r²SCAN with hybrid band edges predicts that the a-Hf0.7Ga0.3O1.85/gallium nitride interface (remark: a learned potential made the glass; this method failed a lab check: barrier for electrons) has a conduction band offset (insulator relative to the semiconductor) of 1.718 eV.